Computed values

sodium radium nickel germanide (NaRaNiGe) in Cmcm, No. 63 was studied in r2SCAN meta-GGA, where its cell volume V equals 535.2 Å³ and its number of atoms in the cell equals 16.
Zr3CoZn intermetallic in Pnn2, No. 34 was studied in r2SCAN meta-GGA, where its cell volume V (20 atoms) equals 372.0 Å³.
iron cobalt germanide (Fe3Co4Ge2) in P-3m1, No. 164 was studied in r2SCAN meta-GGA, where its cell volume V (9 atoms) equals 104.2 Å³.
Within PET-OMAD-S (machine-learned potential), cadmium zinc oxide (CdZnO2) in P3m1, No. 156 is found to have a cell volume V (12 atoms) of 166.3 Å³ and a volume per atom of 13.86 Å³.
Cr3Fe2Li4O16Ti3 in P1, No. 1 was studied in r2SCAN+U, where its cell volume V equals 280.3 Å³ and its number of atoms in the cell equals 28.
O6Si2Ti in C2/c, No. 15 was studied in DFT (PBE), where its cell volume V equals 434.3 Å³ and its number of atoms in the cell equals 36.
titanite (calcium titanosilicate) in C2/c, No. 15 was studied in r2SCAN+D3, where its cell volume V (32 atoms) equals 364.2 Å³.
Within PET-OMAD-S+D3(BJ) (machine-learned potential), calcium ruthenium cadmium hydride (CaRuCdH6) in Cm, No. 8 is found to have a cell volume V (18 atoms) of 158.4 Å³.
HfZrTaSe6 in P3m1 was studied in r2SCAN+D3(BJ), where its cell volume V (9 atoms) equals 217.2 Å³.
AsBi2LaTeY3 in C2/m, No. 12 was studied in MACE-MPA-0 (machine-learned potential), where its cell volume V equals 978.0 Å³ and its number of formula units Z equals 4.
Within DFT (PBE), indium gallium aluminum antimonide (In2GaAlSb4) in P3m1, No. 156 is found to have a cell volume V of 266.0 Å³ and a number of formula units Z of 1.
magnesium zinc oxide (MgZnO2) in P3m1, No. 156 was studied in MACE-MPA-0 (machine-learned potential), where its cell volume V (4 atoms) equals 49.04 Å³.